At the r2SCAN+rVV10 level, TaSiC2 (#156) shows a unit cell volume (12 atoms) of 130.3 Å³. At the r2SCAN level, Zr2CN (I41/amd) shows a volume of the conventional unit cell of 201.1 Å³, a number of formula units Z of 4 and a volume per atom of 12.57 Å³. According to LDA, Co4Zn3Sn (#139) has a volume of the unit cell (16 atoms) of 186.8 Å³. According to PBEsol, RbCdIrI2Br2Cl2 (#1) has a conventional cell volume of 305.7 Å³ and a number of atoms in the cell of 9.